Simulation summary

VMnO4 (P-1), double counting: following, bands: pbesol, kelvin: 600, wavelength: 633; PBEsol+DMFT at 600 K with no U on the anions, paramagnetic, at long wavelengths; long-wavelength refractive index from DMFT: 2.88